First-principles data

* Mn2Se2S (C2/m): r2SCAN cell volume (Z = 4) 406.6 Å³
* Sb5O7I (P21/c): rev-vdW-DF2 volume of the unit cell (52 atoms) 998.4 Å³, volume per atom 19.20 Å³